Formula  Symmetry  Case  Functional  Remark  Result
4H-SiC  P6$_3$mc  C-O pair (C$_\text{Si}$–O$_\text{i}$)  HSE06  C_Si–O_i(+3) can rearrange into a lower defect; the host may rearrange around C_Si–O_i(+3); C_Si–O_i can rearrange into a lower defect; shallow levels aren't counted  highest thermodynamically stable charge state 3 e
baddeleyite-type HfO$_2$  -  F-Y pair (F$_\text{O}$–Y$_\text{Hf}$)  HSE06  shallow levels aren't counted  highest thermodynamically stable charge state 1 e; lower limit of the stable charge-state range -1 e